Simulation summary

Hg₄Cu₃ (I4/mmm) by DFT (r2SCAN) -> unit-cell volume 245.1 Å³, number of atoms in the cell 14
CsTe4Se2 (P1) by r²SCAN+rVV10 -> unit cell volume 525.3 Å³, number of atoms in the cell 14